Simulation summary

tetragonal SrMgAsF in P4/nmm, for T = 300 K
functional: r²SCAN
lattice thermal conductivity (κl) along [100]: 6.7 W/m-K
phonon thermal conductivity along b: 6.7 W/m-K
κ_lat (c axis): 2.8 W/m-K

triclinic MgGaAlTe₂Se₂ in P1, for T = 600 K
functional: r2SCAN+rVV10
lattice thermal conductivity (κl) along [100]: 2.4 W/m-K
phonon thermal conductivity along b: 2.5 W/m-K
κ_lat (c axis): 3.3 W/m-K

tetragonal BaAu₂O₄ in I4₁/a, for T = 300 K
functional: r²SCAN
lattice thermal conductivity: 12 W/m-K
monoisotopic lattice thermal conductivity: 12 W/m-K
κL at 100 nm grain size: 6.4 W/m-K
thermal diffusivity of the lattice: 5.4 mm²/s
CV/V: 2.15 MJ/(m³ K)
heat-capacity-weighted anharmonic phonon linewidth as a percentage of frequency: 1.5

BaTi2O5 in Pnma, at 300 K
functional: r²SCAN
lattice thermal conductivity: 3.9 W/m-K
monoisotopic lattice thermal conductivity: 3.9 W/m-K
κL at 100 nm grain size: 2.9 W/m-K
thermal diffusivity of the lattice: 1.7 mm²/s
CV/V: 2.30 MJ/(m³ K)
heat-capacity-weighted anharmonic phonon linewidth as a percentage of frequency: 2.5
measured: BaTi2O5 (C2): thermal conductivity = 0.0302 W/(cm K) (328.3 K)

rhombohedral KBiTe₂ in R3̄m, for T = 300 K
functional: r2SCAN+rVV10
lattice thermal conductivity: 1.7 W/m-K
monoisotopic lattice thermal conductivity: 1.7 W/m-K
κL at 100 nm grain size: 1.4 W/m-K
thermal diffusivity of the lattice: 1.5 mm²/s
CV/V: 1.12 MJ/(m³ K)
heat-capacity-weighted anharmonic phonon linewidth as a percentage of frequency: 3.0

Ti4SiN3 in P63/mmc, at 600 K
functional: r²SCAN
remark: metallic, and in good metals electrons carry most of the heat; by r2SCAN, their part is 20 W/(m K) at 300 K; the lattice part leaves out scattering by electrons, so may be too high
lattice thermal conductivity: 7.0 W/m-K
monoisotopic lattice thermal conductivity: 7.1 W/m-K
κL at 100 nm grain size: 5.5 W/m-K
thermal diffusivity of the lattice: 2.0 mm²/s
CV/V: 3.53 MJ/(m³ K)
heat-capacity-weighted anharmonic phonon linewidth as a percentage of frequency: 2.8

Lu7YO12 in I212121, at 300 K
functional: r²SCAN
lattice thermal conductivity (κl) along [100]: 12 W/m-K
phonon thermal conductivity along b: 12 W/m-K
κ_lat (c axis): 12 W/m-K

hexagonal boron nitride in P6̄m2, for T = 300 K
functional: r2SCAN+rVV10
lattice thermal conductivity: 210 W/m-K
monoisotopic lattice thermal conductivity: 270 W/m-K
κL at 100 nm grain size: 110 W/m-K
thermal diffusivity of the lattice: 120 mm²/s
CV/V: 1.85 MJ/(m³ K)
heat-capacity-weighted anharmonic phonon linewidth as a percentage of frequency: 0.43
measured: BN (cubic, F-43m): thermal conductivity = 6 W/(cm K) (300 K)

trigonal Ba₂SrTe₃ in P3̄m1, for T = 600 K
functional: r2SCAN+rVV10
lattice thermal conductivity: 2.9 W/m-K
monoisotopic lattice thermal conductivity: 2.9 W/m-K
κL at 100 nm grain size: 2.4 W/m-K
thermal diffusivity of the lattice: 2.9 mm²/s
CV/V: 1.00 MJ/(m³ K)
heat-capacity-weighted anharmonic phonon linewidth as a percentage of frequency: 2.4

tetragonal Zr₄O₅N₂ in I4cm, for T = 600 K
functional: r²SCAN
lattice thermal conductivity: 3.8 W/m-K
monoisotopic lattice thermal conductivity: 3.8 W/m-K
κL at 100 nm grain size: 3.0 W/m-K
thermal diffusivity of the lattice: 1.2 mm²/s
CV/V: 3.20 MJ/(m³ K)
heat-capacity-weighted anharmonic phonon linewidth as a percentage of frequency: 5.8

triclinic GeAs₂O₇ in P1̄, for T = 600 K
functional: r²SCAN
lattice thermal conductivity (κl) along [100]: 4.4 W/m-K
phonon thermal conductivity along b: 3.1 W/m-K
κ_lat (c axis): 2.7 W/m-K

monoclinic Sr₂Co(BO₃)₂ in C2/m, for T = 600 K
functional: r2SCAN+U
lattice thermal conductivity (κl) along [100]: 2.1 W/m-K
phonon thermal conductivity along b: 2.2 W/m-K
κ_lat (c axis): 1.9 W/m-K

tetragonal Al₂Sn(BO₃)₂F₂ in I4₁/amd, for T = 600 K
functional: r²SCAN
lattice thermal conductivity: 2.2 W/m-K
monoisotopic lattice thermal conductivity: 2.2 W/m-K
κL at 100 nm grain size: 1.8 W/m-K
thermal diffusivity of the lattice: 0.86 mm²/s
CV/V: 2.52 MJ/(m³ K)
heat-capacity-weighted anharmonic phonon linewidth as a percentage of frequency: 2.9

monoclinic Pt₃Si in C2/m, for T = 600 K
functional: r²SCAN
remark: metallic, and in good metals electrons carry most of the heat; by r2SCAN, their part is 26 W/(m K) at 300 K; the lattice part leaves out scattering by electrons, so may be too high
lattice thermal conductivity: 1.4 W/m-K
monoisotopic lattice thermal conductivity: 1.4 W/m-K
κL at 100 nm grain size: 1.2 W/m-K
thermal diffusivity of the lattice: 0.50 mm²/s
CV/V: 2.73 MJ/(m³ K)
heat-capacity-weighted anharmonic phonon linewidth as a percentage of frequency: 5.6

Ba4Nb2TeO12 in R3m, at 600 K
functional: r²SCAN
lattice thermal conductivity (κl) along [100]: 1.6 W/m-K
phonon thermal conductivity along b: 1.6 W/m-K
κ_lat (c axis): 1.2 W/m-K

tetragonal BiAl₂S₄ in P4/nnc, for T = 600 K
functional: r²SCAN
lattice thermal conductivity: 2.7 W/m-K
monoisotopic lattice thermal conductivity: 2.7 W/m-K
κL at 100 nm grain size: 1.9 W/m-K
thermal diffusivity of the lattice: 1.7 mm²/s
CV/V: 1.61 MJ/(m³ K)
heat-capacity-weighted anharmonic phonon linewidth as a percentage of frequency: 3.4

orthorhombic tantalum oxytrifluoride in Cmcm, for T = 300 K
functional: r2SCAN+rVV10
lattice thermal conductivity (κl) along [100]: 1.3 W/m-K
phonon thermal conductivity along b: 7.1 W/m-K
κ_lat (c axis): 9.2 W/m-K

monoclinic NiP₂S₆ in C2, for T = 300 K
functional: r2SCAN+rVV10
lattice thermal conductivity: 8.6 W/m-K
monoisotopic lattice thermal conductivity: 8.6 W/m-K
κL at 100 nm grain size: 4.8 W/m-K
thermal diffusivity of the lattice: 4.9 mm²/s
CV/V: 1.74 MJ/(m³ K)
heat-capacity-weighted anharmonic phonon linewidth as a percentage of frequency: 0.87

orthorhombic AgScTe₂O₈ in Cmmm, for T = 600 K
functional: r²SCAN
lattice thermal conductivity (κl) along [100]: 3.5 W/m-K
phonon thermal conductivity along b: 1.8 W/m-K
κ_lat (c axis): 4.1 W/m-K

MgNi2IrO6 in R3, at 300 K
functional: r2SCAN+U
lattice thermal conductivity: 11 W/m-K
monoisotopic lattice thermal conductivity: 11 W/m-K
κL at 100 nm grain size: 6.2 W/m-K
thermal diffusivity of the lattice: 3.6 mm²/s
CV/V: 3.07 MJ/(m³ K)
heat-capacity-weighted anharmonic phonon linewidth as a percentage of frequency: 1.4

monoclinic BaAgAuSnSe₄ in C2, for T = 300 K
functional: r2SCAN+rVV10
lattice thermal conductivity (κl) along [100]: 0.70 W/m-K
phonon thermal conductivity along b: 0.59 W/m-K
κ_lat (c axis): 0.93 W/m-K

olivine-type Ca₂SnS₄, for T = 300 K
functional: r2SCAN+rVV10
lattice thermal conductivity: 3.6 W/m-K
monoisotopic lattice thermal conductivity: 3.6 W/m-K
κL at 100 nm grain size: 2.2 W/m-K
thermal diffusivity of the lattice: 2.5 mm²/s
CV/V: 1.43 MJ/(m³ K)
heat-capacity-weighted anharmonic phonon linewidth as a percentage of frequency: 1.6

rhombohedral La₂TeF₄ in R3̄m, for T = 300 K
functional: r²SCAN
lattice thermal conductivity: 2.8 W/m-K
monoisotopic lattice thermal conductivity: 2.8 W/m-K
κL at 100 nm grain size: 2.2 W/m-K
thermal diffusivity of the lattice: 1.3 mm²/s
CV/V: 2.10 MJ/(m³ K)
heat-capacity-weighted anharmonic phonon linewidth as a percentage of frequency: 3.4

CoGa2S4 in I-4, at 300 K
functional: r²SCAN
lattice thermal conductivity: 17 W/m-K
monoisotopic lattice thermal conductivity: 17 W/m-K
κL at 100 nm grain size: 7.2 W/m-K
thermal diffusivity of the lattice: 9.5 mm²/s
CV/V: 1.78 MJ/(m³ K)
heat-capacity-weighted anharmonic phonon linewidth as a percentage of frequency: 0.60